First-principles data

cubic BAs in F-43m; WC; volume of the unit cell: 109.4 Å³; number of atoms in the cell: 8
Cd4Te3Se in P-43m; PET-OMAD-S (machine-learned potential); volume of the unit cell: 261.4 Å³; number of atoms in the cell: 8